With r²SCAN+rVV10, we obtain for rhombohedral K₈O₆Pa (R-3) a DOS at EF of 0.11 per eV per atom. Calculations on cubic CrFe₂Pd (Fm-3m) with vdW-DF-C09 (remark: not the ground state; doubtful) yield a near-Fermi-level density of states (DOS, window half-width ≈ 0.2 eV) of 1.962 states/eV per atom, a mean magnitude of the group velocity on the Fermi surface of 1.709 10⁵ m/s, a spin polarisation near the Fermi level of -29.45 % and a largest local magnetic moment (spin contribution) of 2.288 μ_B. Calculations on SrPdH6 (R-3m) (-2.25% uniaxial strain along [0001]) with TPSS yield a theoretical Eg of 2.15 eV. Calculations on Bi4Te4I3Cl (Cm) with rVV10 yield a Voigt–Reuss–Hill shear modulus of 11.44 GPa, a Hill Young's modulus EH of 29.31 GPa, a Hill-averaged Poisson ratio of 0.280 and a hole conductivity effective mass (directional harmonic mean) of 0.614 m0. With HSE06, we obtain for hexagonal La₂O₉Sn₃ (P6₃/mmc) a theoretical Eg of 3.42 eV. Calculations on the rhombohedral Sb₄Te₃ (11-20) surface (R-3m) (thickness t = 8.6 Å) with r2SCAN yield a surface IP of 4.62 eV. With r²SCAN+rVV10, we obtain for orthorhombic CsCuPaSe₃ (Cmcm) a me* along a of 3.1 m0, an electron mass parallel to the c-axis of 12 m0 and an electron effective mass along b of 23 m0. Calculations on monoclinic BiP₂S₆Tl (P2₁) with r²SCAN+rVV10 yield a B0 of 26 GPa.